Simulation summary

PET-OMAD-S (machine-learned potential) predicts that TaMoCN [Cm, monoclinic] has a unit cell volume (8 atoms) of 83.55 Å³ and a volume per atom of 10.44 Å³.